- (21-30) 6H-zinc(II) selenide surface, terminated by a half-occupied layer of ZnSe over ZnSe: r²SCAN outer atoms move out from slab middle (Zn) -0.59 Å, outer atoms move out from slab middle (Se) 0.09 Å
- (1 0 -1) Al2 Co3 Si3 surface (No. 2), terminated by CoAl over Si: r²SCAN outer atoms move out from slab middle (Al) -0.11 Å, outer atoms move out from slab middle (Co) -0.59 Å